DFT results

formula	space group	theory	result
Ag2CdSSe3Si	Cm	r2SCAN+D3(BJ)-ATM	cell volume V 390.9 Å³; number of formula units Z 2
orthorhombic CuTe	-	r2SCAN+rVV10	conventional cell volume 90.84 Å³; number of formula units Z 2
Hf2O8TiZr	I-4	r2SCAN+D3(BJ)	unit cell volume 260.7 Å³; number of formula units Z 2
AlIn5P3Sb3	P3m1	MACE-MPA-0 (machine-learned potential)	volume of the unit cell (12 atoms) 357.6 Å³; volume per atom 29.80 Å³
Hg3SSeTe	P3m1	PBE	cell volume 188.8 Å³; number of formula units Z 1; volume per atom 31.47 Å³
gurimite (Ba3O8V2)	-	PET-OMAD-S (machine-learned potential)	unit cell volume (hexagonal axes) 607.3 Å³; number of formula units Z 3; volume per atom 15.57 Å³
Li3Cu2Br6	R-3m	r2SCAN+rVV10	cell volume V (hexagonal axes, Z = 3) 695.6 Å³
GeNi4Si7	P-43m	r2SCAN	cell volume V 159.4 Å³; number of formula units Z 1
Fe2MnNi3	P4/mmm	PBEsol	unit cell volume (Z = 1) 64.34 Å³; volume per atom 10.72 Å³
Mg4ZnSe5	R3m	PET-OMat-S (machine-learned potential)	conventional cell volume (hexagonal axes) 788.9 Å³; number of formula units Z 3
CuNiSb2	P-3m1	CHGNet 0.3.0 (machine-learned potential)	unit cell volume 74.11 Å³; number of atoms in the cell 4
BaIrZr	P4/nmm	r2SCAN	cell volume V (Z = 2) 170.3 Å³
Ag2AlCu	P2/m	HSE06	unit-cell volume (4 atoms) 62.62 Å³
IrNi2W	I-4m2	r2SCAN	conventional cell volume 101.4 Å³; number of atoms in the cell 8; volume per atom 12.68 Å³
Ag2NbPd5	I4/mmm	r2SCAN	unit cell volume 251.4 Å³; number of atoms in the cell 16
SrSn3F12	P-1	r2SCAN	unit cell volume (32 atoms) 560.0 Å³